First-principles data

Within r²SCAN, AuRhSnS₃ (space group Cmcm) is found to have a volume of the conventional unit cell of 489.8 Å³, a number of atoms in the cell of 24 and a volume per atom of 20.41 Å³. CeTi₂B₂ (space group I4/mmm) was studied in GGA-PBEsol, where its volume of the conventional unit cell equals 138.9 Å³, its number of formula units Z equals 2 and its volume per atom equals 13.89 Å³. SrPbO3 (space group Pm-3m) was studied in SevenNet-0 (machine-learned potential), where its volume of the conventional unit cell equals 78.93 Å³ and its number of formula units Z equals 1. Within GGA-PBEsol, MgAgCu₂ (space group I4/mmm) is found to have a volume of the conventional unit cell of 113.7 Å³, a number of formula units Z of 2 and a volume per atom of 14.22 Å³. Within PET-MAD-S 1.6 (machine-learned potential), HfZr₄TaN₆ (space group P3m1) is found to have a volume of the conventional unit cell of 140.1 Å³, a number of atoms in the cell of 12 and a volume per atom of 11.68 Å³. Within r²SCAN, Ca₃MgGa₃ (space group Cmcm) is found to have a volume of the conventional unit cell (Z = 4) of 717.1 Å³. GeTe (space group P63mc) was studied in CHGNet 0.3.0 (machine-learned potential), where its volume of the conventional unit cell (4 atoms) equals 133.8 Å³. Within GGA-PBE, Sn₅C₃ (space group P4̄3m) is found to have a volume of the conventional unit cell (Z = 1) of 166.9 Å³. Within r²SCAN, CdTi₂O₅ (space group Cmcm) is found to have a volume of the conventional unit cell of 465.9 Å³, a number of atoms in the cell of 32 and a volume per atom of 14.56 Å³. ordered MoSSe₀.₅Te₀.₅ (space group P3m1) was studied in PBE+D3(BJ), where its volume of the conventional unit cell (12 atoms) equals 232.6 Å³. Within r2SCAN+rVV10, SrLa₂SbN (space group P4/mmm) is found to have a volume of the conventional unit cell (5 atoms) of 131.4 Å³. Within SevenNet-0 (machine-learned potential), LuB₁₂ (space group Fm3̄m) is found to have a volume of the conventional unit cell (52 atoms) of 414.9 Å³.